First-principles data

crystal & symmetry & case & theory & volume [Å³/atom] \\
\hline
K2ReBrCl6 & P1 & - & r2SCAN+rVV10 & 32.3 \\
CsKMgF4 & I4mm & - & DFT-r2SCAN & 17.1 \\
Ge5Si3 & Pm & +3.6% biaxial strain in the (001) plane & Tersoff (force field) & 22.8 \\
PdPtS$_2$ & Pmmm & - & DFT-r2SCAN & 18.8 \\